Computed values

At the r2SCAN meta-GGA level, Au4 Ba2 Sn1 Zn3 [P-4m2] shows an E above hull of 33 meV/atom, an atomisation energy per atom of 3.11 eV atom⁻¹, a N(EF) of 0.37 per eV per atom, a bare Sommerfeld coefficient of 8.7 mJ/(mol K²), a density of 9.73 g/cm^3 and a heat of formation with spin-orbit effects included of -0.575 eV atom⁻¹.

According to r2SCAN meta-GGA, Ag1 Au1 La2 [Pmn21] has an E above hull of 0.0 meV/atom, an atomisation energy per atom of 4.12 eV atom⁻¹, a N(EF) of 0.62 per eV per atom, a bare Sommerfeld coefficient of 5.84 mJ/(mol K²), a density of 8.62 g/cm^3 and a heat of formation with spin-orbit effects included of -0.601 eV atom⁻¹.

According to r2SCAN meta-GGA, Mo1 Nb4 Sb4 [I4/m] has an E above hull of 11 meV/atom, an atomisation energy per atom of 4.92 eV atom⁻¹, a N(EF) of 0.43 per eV per atom, a bare Sommerfeld coefficient of 9.09 mJ/(mol K²), a density of 8.29 g/cm^3 and a heat of formation with spin-orbit effects included of -0.305 eV atom⁻¹.

According to r2SCAN meta-GGA, Cu1 Nb2 Sb3 [P-4m2] has an E above hull of 60 meV/atom, an atomisation energy per atom of 4.28 eV atom⁻¹, a N(EF) of 0.55 per eV per atom, a bare Sommerfeld coefficient of 7.74 mJ/(mol K²), a density of 8.58 g/cm^3 and a heat of formation with spin-orbit effects included of -0.217 eV atom⁻¹.

According to r2SCAN meta-GGA, Ag1 Ga1 Pd1 Zn1 [F-43m] has an E above hull of 77 meV/atom, an atomisation energy per atom of 3.10 eV atom⁻¹, a N(EF) of 0.28 per eV per atom, a bare Sommerfeld coefficient of 2.60 mJ/(mol K²) and a density of 9.68 g/cm^3.

According to r2SCAN meta-GGA, Au1 Ta2 [I4/mmm] has an E above hull of 42 meV/atom, an atomisation energy per atom of 6.55 eV atom⁻¹, a N(EF) of 0.54 per eV per atom, a bare Sommerfeld coefficient of 3.78 mJ/(mol K²), a density of 17.62 g/cm^3 and a heat of formation with spin-orbit effects included of -0.129 eV atom⁻¹.

According to r²SCAN+rVV10, Ge1 Te8 Ti4 [R3m] has an E above hull of 69 meV/atom, an atomisation energy per atom of 4.06 eV atom⁻¹, a N(EF) of 0.39 per eV per atom, a bare Sommerfeld coefficient of 11.8 mJ/(mol K²), a density of 5.97 g/cm^3 and a heat of formation with spin-orbit effects included of -0.691 eV atom⁻¹.

At the r2SCAN meta-GGA level, Na4 Pa1 Pu3 S8 [R-3m] shows an E above hull of 3 meV/atom, an atomisation energy per atom of 4.65 eV atom⁻¹, a N(EF) of 0.63 per eV per atom, a bare Sommerfeld coefficient of 23.8 mJ/(mol K²), a density of 5.69 g/cm^3 and a heat of formation with spin-orbit effects included of -1.875 eV atom⁻¹.